DFT results

With r2SCAN with HSE06 band edges, we obtain for Ho on Sr's site in Sr2O(CN2) (R-3m) (remark: further charges may be stable; 4f levels left out) a transition level above valence band (+1/-1) of 4.64 eV and a transition level below conduction band (+1/-1) of 0.28 eV.

Calculations on a W_Sb center in Li3SbO4 (P2/c) with r2SCAN with HSE06 band edges yield a transition level above valence band (0/-1) of 4.60 eV.

Calculations on Cu on Zn's site in CuZn3InS5 (P1) (site 1a at 0.99 0.4 0.79) with DD-RSH-CAM (remark: further charges may be stable) yield a transition level above valence band (0/-1) of 1.55 eV and a transition level below conduction band (0/-1) of 1.34 eV.

Calculations on a Cu_i center in non-crystalline Si3N4 (site-averaged) with r²SCAN (remark: the same calculation in HSE06 failed its lab check in oxides; a learned potential made the glass) yield a transition level above valence band (+2/+1) of -0.41 eV, a transition level above valence band (+1/0) of 2.01 eV, a transition level above valence band (0/-1) of 1.80 eV and a transition level above valence band (+1/-1) of 1.91 eV.

Calculations on a Sb_Ge center in LaTlGeSe4 (Pbca) with HSE06 yield a transition level above valence band (+1/-1) of 1.19 eV and a transition level below conduction band (+1/-1) of 0.80 eV.

Calculations on a Mg_i center in non-crystalline ZrO2 (site-averaged) with r²SCAN (remark: the same calculation in HSE06 failed its lab check; a learned potential made the glass) yield a transition level above valence band (+2/+1) of 3.50 eV and a transition level above valence band (+1/0) of 3.74 eV.

With HSE06, we obtain for a Mg_Ga center in langasite-type SnGa5La3O14 (crystallographic site 3f, (x, y, z) = (0.76, 0, 0.5)) (remark: By its imaginary polar vibration the perfect crystal would distort at 0 K, and these numbers are for the undistorted form) a transition level above valence band (+1/0) of 0.95 eV, a transition level below conduction band (+1/0) of 4.22 eV, a transition level above valence band (0/-1) of 1.02 eV and a transition level below conduction band (0/-1) of 4.16 eV.

With HSE06, we obtain for an O_P center in ZnBeSi2P4 (I-4) (remark: further charges may be stable) a transition level above valence band (+1/-1) of 1.41 eV and a transition level below conduction band (+1/-1) of 0.56 eV.

Calculations on a Se_i center in La4N2Se3 (C2/c) with HSE06 yield a transition level above valence band (+2/0) of 0.86 eV, a transition level below conduction band (+2/0) of 1.53 eV, a transition level above valence band (0/-2) of 1.74 eV and a transition level below conduction band (0/-2) of 0.65 eV.

Calculations on interstitial Cu in alpha-quartz SiO2 (P3221) with PBE0 yield a transition level above valence band (+2/+1) of 1.76 eV.

With HSE06, we obtain for the v_In-O_P complex in zinc-blende InP (F-43m) (remark: O_P–v_In(+4) can rearrange into a lower defect; the host may rearrange around O_P–v_In(+4); O_P–v_In(+2) can rearrange into a lower defect; O_P–v_In can rearrange into a lower defect; the host may rearrange around O_P–v_In(+2); at or just beyond a band edge in HSE06) a transition level above valence band (+4/+2) of 0.00 eV and a transition level below conduction band (+4/+2) of 1.35 eV.

With r²SCAN, we obtain for an Ir_Ge center in non-crystalline GeO2 (site-averaged) (remark: the same calculation in HSE06 failed its lab check; a learned potential made the glass) a transition level above valence band (+1/0) of 1.49 eV, a transition level above valence band (0/-1) of 2.99 eV and a transition level above valence band (-1/-2) of 3.69 eV.